Computed values

Q: What does DFT-LDA give for Si2GeC [Cm]?
A: The volume of the unit cell (Z = 4) is 233.1 Å³ and the volume per atom is 14.57 Å³.

Task: estimate the PET-OMat-S (machine-learned potential) result for Ru2CuAl3 [Cmmm].
Answer: volume of the unit cell (12 atoms) 160.8 Å³ and volume per atom 13.40 Å³

Task: estimate the DFT (PBEsol) result for PbLa3N [Pm-3m].
Answer: volume of the unit cell 129.8 Å³ and number of atoms in the cell 5

Task: estimate the r2SCAN meta-GGA result for Ga5Mg4CsTe12 [P1].
Answer: volume of the unit cell 748.9 Å³, number of atoms in the cell 22 and volume per atom 34.04 Å³

Q: What does r2SCAN+rVV10 give for PbCaNa2Cl8 [P2/m]?
A: The volume of the unit cell (Z = 1) is 319.9 Å³.

Task: estimate the DFT (PBEsol) result for Al7Co [P2/m].
Answer: volume of the unit cell (8 atoms) 118.6 Å³

Q: What does PET-OMat-S (machine-learned potential) give for HfSrO3 [Cmcm]?
A: The volume of the unit cell is 555.7 Å³ and the number of formula units Z is 8.

Task: estimate the DFT (PBEsol) result for VCsN2 [I41/amd].
Answer: volume of the unit cell 283.7 Å³ and number of atoms in the cell 16

Q: What does r2SCANh give for SnGa7Mg15CuAg8S32 [P1]?
A: The volume of the unit cell is 1413 Å³ and the number of atoms in the cell is 64.

Task: estimate the r2SCAN meta-GGA result for Pd2Tm5Sb [I4/mcm].
Answer: volume of the unit cell 776.0 Å³ and number of atoms in the cell 32

Q: What does DFT (PBE) give for B2 HfCo?
A: The volume of the unit cell is 31.83 Å³ and the number of formula units Z is 1.

Task: estimate the PET-OMat-S (machine-learned potential) result for Ga2CuAu2 [Fmm2].
Answer: volume of the unit cell (Z = 4) 331.1 Å³ and volume per atom 16.55 Å³

Q: What does PBE0 give for RbBiF6 [Fm-3m]?
A: The volume of the unit cell (32 atoms) is 894.4 Å³.

Task: estimate the vdW-DF-C09 result for RuScGe [P-62m].
Answer: volume of the unit cell 143.9 Å³ and number of formula units Z 3

Task: estimate the DFT (PBEsol) result for Cu3Pt [Pmmm].
Answer: volume of the unit cell 49.55 Å³, number of atoms in the cell 4 and volume per atom 12.39 Å³

Task: estimate the MACE-MPA-0 (machine-learned potential) result for Y4LaAs5 [C2/m].
Answer: volume of the unit cell (Z = 2) 517.5 Å³ and volume per atom 25.88 Å³